Computed values

| Formula | Symmetry | Theory | Result |
|---|---|---|---|
| Pd3Te2Se6 | R-3 | r²SCAN | elastic constant (C11) 90.2 GPa; elastic constant (C12) 54.1 GPa; elastic constant (C13) 42.3 GPa; elastic constant (C33) 76.4 GPa; elastic constant (C44) 15.7 GPa; elastic constant (C14) -3.4 GPa |
| MgPtCuZn | I-4m2, #119 | r²SCAN | elastic constant (C11) 159 GPa; elastic constant (C12) 106 GPa; elastic constant (C13) 125 GPa; elastic constant (C33) 160 GPa; elastic constant (C44) 76.8 GPa; elastic constant (C66) 59.5 GPa |
| Ag4Zn7Al | Cm | r²SCAN | elastic constant (C11) 157 GPa; elastic constant (C12) 60.7 GPa; elastic constant (C13) 79.9 GPa; elastic constant (C22) 140 GPa; elastic constant (C23) 62.1 GPa; elastic constant (C33) 167 GPa |
| Sc4Rh5Ga | P4/mmm, #123 | r²SCAN | elastic constant (C11) 252 GPa; elastic constant (C12) 121 GPa; elastic constant (C13) 105 GPa; elastic constant (C33) 276 GPa; elastic constant (C44) 62.0 GPa; elastic constant (C66) 70.3 GPa |